Ba4 Ge3 O12 Sn1 (No. 1), biaxially strained by -1% in the (001) plane | HSE06 hybrid DFT | volume 17.3 A^3/atom
C1 Li2 O7 P1 V1 (No. 4) | r²SCAN+U | saturation magnetic polarisation J_s 0.18 T
Ba1 Cu1 P1 (No. 187) | HSE06 hybrid DFT | theoretical band-gap energy 0.31 eV
Sc2HfSe4 (Cmmm) | DFT (PBEsol) | volume 21.5 A^3/atom